Computed values

- CsKLiSb (R3m): PBEsol lowest ω_opt(Γ) (< 0 if imaginary) 59.58 cm⁻¹, average κ_L at 300 K 0.667 W m-1 K-1, κ_ph(300 K) perpendicular to the c axis 0.867 W m-1 K-1, c-axis lattice thermal conductivity at 300 K 0.265 W m-1 K-1, isotropic average of the lattice thermal conductivity tensor at 300 K in the absence of isotopic disorder 0.669 W m-1 K-1
- half-Heusler ScRhTe, +0.75% isotropic strain within the (001) plane: HSE06 lowest ω_opt(Γ) (< 0 if imaginary) 170.3 cm⁻¹
- Sr4YIn5 (110) (P4/mmm), Sr4YIn5-terminated, with Sr4YIn5 beneath: r2SCAN surface formation energy 0.66 J m⁻²
- TiTaCu (P4/nmm), under 3 GPa pressure: HISS lowest ω_opt(Γ) (< 0 if imaginary) 97.65 cm⁻¹